{"compound": "D022 NbGa3(001)/cubic ZnS(100) interface", "method": "r2SCAN+rVV10", "remark": "this method failed a lab check: work of separation", "work of separation [J/m²]": 1.68}
{"compound": "cesium silver vanadium bromide (Cs2AgVBr6)", "space_group": "Fm-3m", "method": "r2SCAN+U+rVV10", "n(Br 4p) per atom summed over filled states": 5.6, "occupied Br 4p band center relative to the valence band maximum [eV]": -1.69}
{"compound": "SrCuAsF", "space_group": "P4/nmm", "method": "r2SCAN", "rigidity modulus [GPa]": 34.5, "modulus of elasticity [GPa]": 88.5, "Poisson ratio": 0.28, "ρ_calc [g/cc]": 5.62, "bulk modulus under hydrostatic loading [GPa]": 66.5, "universal elastic anisotropy (A_U)": 0.66}
{"compound": "Y2Cu2O2TeSe", "space_group": "P4mm", "method": "r2SCAN", "n (E ⊥ c)": 2.809, "refractive index for light polarized along the c axis": 2.596}
{"compound": "La3Au2In4", "space_group": "C2/m", "method": "r2SCAN", "E_form [eV/atom]": -0.79}
{"compound": "perovskite SrBiO3(011)/6H SiC(0001)B interface", "method": "r2SCAN+rVV10", "work of separation [J/m²]": 3.58, "shortest nearest-neighbour distance across the interface [angstrom]": 1.54}
{"compound": "YRhBi intermetallic", "space_group": "F-43m", "method": "r2SCAN", "ε′(633 nm)": 8.6, "ε″(633 nm)": 11}
{"compound": "strontium mercury hydride (Sr3Hg2H4)", "space_group": "I4/mmm", "method": "r2SCAN", "smallest principal plasma frequency ħω_p [eV]": 1.73, "principal plasma energy ratio ħω_p,mid/ħω_p,max": 1, "fraction of incident solar radiation absorbed by a flat surface [%]": 61, "light transmittance τ_v of a layer of thickness 200 nm under daylight illumination [%]": 0.00, "−ε_1/ε_2 at 555 nm": 0.00, "R at 555 nm [%]": 46}